[r²SCAN+U] HfMoO6Pa [#163]: AFM–PM transition temperature TN = 3.3 K, mean-field estimate of the ordering temperature = 9.9 K, asymptotic Curie temperature = -3.4 K, width of the magnon spectrum = 2.0 meV, max. magnon speed = 0.75 km/s, lowest spin-wave speed c_min = 0.22 km/s
[r²SCAN] spinel FeIn2S4: elastic tensor component C11 = 101 GPa, elastic tensor component C12 = 64.9 GPa, elastic tensor component C44 = 42.5 GPa
[HSE06] K2CaSnS4 [I-42m]: calculated min. direct gap = 3.63 eV, calculated fundamental gap including spin–orbit effects = 3.59 eV, calculated spin-orbit-corrected direct band-gap energy = 3.59 eV
[r²SCAN] FIrO2 [#9]: real part of the dielectric constant at a wavelength of 633 nm = -2.9, optical dielectric constant (imaginary part, 633 nm) = 2.7
[r²SCAN+U] CoO6PdY2 [#14], 300 K: median mean free path Λ of thermal energy carriers = 33 nm, thermal-conductivity-weighted median phonon group velocity = 3.1 km/s, median heat-carrier lifetime = 8.5 ps
[PBEsol] Co2Ga2Sn(0001) surface [#164], 9.7 Å thick layer: density of states N(E) averaged over approximately EF ± 0.2 eV = 0.720 states/eV per atom
[PET-OMat-S (machine-learned potential)] Li3LaAs2 [P-3m1]: lowest Γ-point phonon frequency excluding acoustic modes (imaginary reported as negative) = 104.2 cm^-1
[r²SCAN] AgAuZn4 [#12]: width of the hyperbolic region = 0.00 eV, ⟨ε2^inter⟩ (800–2500 nm) = 25